DFT results

We ran DFT-r2SCAN on Ag₃Rb₄F₁₀ in I4/mmm and found that its K0 is 52 GPa. We ran r2SCAN+rVV10 on LiB2N2H11 in P21/c and found that its hole effective mass along c is 1.8 m₀, its effective mass of holes in the b direction is 5.8 m₀ and its effective hole mass mh along the reciprocal axis a* is 29 m₀. When PbB₂SnO₆ in R3̄ is calculated with DFT-HSE06, the atomic volume is 12.2 Å³/atom. When GaCr₃C in Cmcm is calculated with MACE-MPA-0 (machine-learned potential), the K0 is 169 GPa.